First-principles data

r²SCAN+rVV10 with HSE06 band edges predicts that the cubic HfO2(111)/t-ZrO2(101) heterointerface has an Ev(HfO2) - Ev(ZrO2) of 0.70 eV and an Ec(HfO2) - Ec(ZrO2) of 0.43 eV.